Br9 Cs3 Hg1 Mn2 in R3m
functional: r²SCAN+U+rVV10
E_hull: 11 meV per atom
density: 4.82 g/cm³
ΔE_f with SOC: -1.475 eV/atom

Cu1 P2 Se1 in Pbca, point defect N_{Se}, growth conditions giving the lowest defect formation energy
functional: r²SCAN+rVV10 with HSE06 band edges
defect formation energy E^f for a mid-gap Fermi level: 2.83 eV